DFT results

compound & symmetry & theory & calculated band gap E$_{g}$ [eV] \\
\hline
tetragonal Bi$_{2}$CmO$_{4}$Br & #123 & HSE06 & 1.77 \\